Calculated properties

* Pd12In3Bi in P4/mmm: DFT (r2SCAN) bulk resistivity times mean free path along the axis where the product is largest 20.2 ×10⁻¹⁶ Ω m²
* SrYPt2 in #31: DFT (r2SCAN) bulk resistivity times mean free path along the axis where the product is largest 29.4 ×10⁻¹⁶ Ω m²
* Ca3YSe4 in #65: r2SCAN+rVV10 bulk resistivity times mean free path along the axis where the product is largest 33.4 ×10⁻¹⁶ Ω m²
* Ti2VGaC in #123: DFT (r2SCAN) bulk resistivity times mean free path along the axis where the product is largest 78.4 ×10⁻¹⁶ Ω m²